1. a-SnO$_{2}$-SiO$_{2}$-ZnO (16 mol% SiO$_{2}$ and 14 mol% ZnO, balance SnO$_{2}$): r2SCAN+rVV10 (remark: a learned potential made the glass) c$_{v}$ (harmonic, 100 K) 0.171 kJ/(kg K), c$_{v}$ (harmonic, 150 K) 0.255 kJ/(kg K), c$_{v}$ (harmonic, 200 K) 0.321 kJ/(kg K), c$_{v}$ (harmonic, 250 K) 0.373 kJ/(kg K), c$_{v}$ (harmonic, 300 K) 0.411 kJ/(kg K), c$_{v}$ (harmonic, 400 K) 0.463 kJ/(kg K)